{"formula": "Al1 Be1 In1 Te4", "sg": "I-4", "xc": "r2SCAN+rVV10", "magnetic moment [μB/formula unit]": 0.00}
{"formula": "Ho4CSe3", "sg": "Cmmm", "xc": "DFT-r2SCAN", "remark": "4f moments left out", "net moment [μB/formula unit]": 0.00}
{"formula": "Li2 Se1 Te1 Zn1", "sg": "P3m1", "xc": "DFT-r2SCAN", "net magnetic moment [μB per formula unit]": 0.00}
{"formula": "Fe1 Ge1 Ta4", "sg": "P4/mcc", "xc": "DFT-r2SCAN", "net magnetic moment [μB/formula unit]": 0.00}
{"formula": "Ni1 Pt1", "sg": "R-3m", "xc": "DFT-PBEsol", "net moment [μB/formula unit]": 0.96}
{"formula": "rock-salt silver bromide", "sg": "Fm-3m", "xc": "DFT-r2SCAN", "total magnetic moment [μB per formula unit]": 0.00}
{"formula": "La2 Ni1 Si1", "sg": "P2_1/m", "xc": "DFT-r2SCAN", "magnetic moment per formula unit [μB]": 0.00}
{"formula": "Co2 Ru2 Ta1 W1", "sg": "Imm2", "xc": "DFT-r2SCAN", "remark": "another spin order may be lower", "magnetic moment per formula unit [μB]": 3.73}
{"formula": "KCrS2O8", "sg": "P-3", "xc": "OFR2", "total magnetic moment [μB/formula unit]": 3.0}
{"formula": "Sr3CdIrO6", "sg": "R-3c", "xc": "DFT (LDA)", "net magnetic moment [μB per formula unit]": 0.73}
{"formula": "Ba2Cu2CoO2S2", "sg": "I4/mmm", "xc": "DFT-r2SCAN", "remark": "doubtful: the cells may be in different spin or electronic states, so their differences needn't come from the stated change; other calculations of this phase find no net moment", "total spin moment [μB/formula unit]": 2.78}
{"formula": "In16 S16 Se7 Sn1", "sg": "Cmm2", "xc": "HSEsol", "magnetic moment [μB/formula unit]": 0.00}
{"formula": "Nb5 O10 Rb3", "sg": "Amm2", "xc": "DFT-r2SCAN", "total spin moment [μB per formula unit]": 0.00}
{"formula": "K1 Ni2 O4 Rb3", "sg": "Amm2", "xc": "PBE+U", "remark": "another spin order may be lower", "total magnetic moment [μB per formula unit]": 4.0}
{"formula": "Fe8Ni2In3Ga", "sg": "Pm", "xc": "SOGGA11", "remark": "another spin order may be lower", "net magnetic moment [μB per formula unit]": 17.39}
{"formula": "As2 Cr3 O2 Sr2", "sg": "I4/mmm", "xc": "DFT-r2SCAN", "net magnetic moment [μB/formula unit]": 0.00}
{"formula": "Fe3 O6 Rb1 Tl2", "sg": "P2_1", "xc": "r2SCAN+rVV10", "total spin moment [μB per formula unit]": 0.00}
{"formula": "H6 Mn1 Na1 Zr1", "sg": "P3m1", "xc": "DFT-r2SCAN", "magnetic moment per formula unit [μB]": 0.00}
{"formula": "N3 O2 Zr4", "sg": "R-3m", "xc": "DFT-r2SCAN", "magnetic moment per formula unit [μB]": 0.00}
{"formula": "Ag2 F2 O1", "sg": "I-4m2", "xc": "DFT-r2SCAN", "total magnetic moment [μB/formula unit]": 0.00}
{"formula": "F6 Hg3 O2 V1", "sg": "R-3m", "xc": "r2SCAN+U+rVV10", "remark": "the magnetic order is undecided", "net magnetic moment [μB/formula unit]": 1.00}
{"formula": "LaF3 (lanthanum fluoride)", "sg": "P-3c1", "xc": "r2SCAN+rVV10", "net moment [μB/formula unit]": 0.00}
{"formula": "Cu3 In2 Ti1", "sg": "P4/mmm", "xc": "AM05", "remark": "another spin order may be lower", "net magnetic moment [μB/formula unit]": 0.58}
{"formula": "Hf1 O4 V1", "sg": "P2/c", "xc": "r2SCAN+U", "total spin moment [μB/formula unit]": 0.00}
{"formula": "Au1 Mn1 P1", "sg": "P-62m", "xc": "DFT-PBE", "remark": "another spin order may be lower", "total magnetic moment [μB per formula unit]": 4.02}
{"formula": "N5 Na3 Sn2 Zr2", "sg": "R3m", "xc": "DFT-r2SCAN", "net magnetic moment [μB per formula unit]": 0.00}
{"formula": "Os1 Sn2", "sg": "I4/mcm", "xc": "DFT-r2SCAN", "total magnetic moment [μB/formula unit]": 0.00}
{"formula": "CsReO4", "sg": "Cmc21", "xc": "PBE0", "magnetic moment [μB per formula unit]": 0.00}
{"formula": "Fe1 Ge3 Sc3", "sg": "C2/m", "xc": "DFT-r2SCAN", "net magnetic moment [μB per formula unit]": 0.00}
{"formula": "Bi1 Te1 Tl3", "sg": "P2_1/m", "xc": "r2SCAN+rVV10", "total magnetic moment [μB/formula unit]": 0.00}
{"formula": "1T-chromium disulfide", "xc": "DFT-HSE06", "magnetic moment [μB/formula unit]": 2.20}
{"formula": "ZrReRuAl", "sg": "F-43m", "xc": "r2SCAN+rVV10", "remark": "the magnetic order is undecided", "total magnetic moment per formula unit [μB]": 0.00}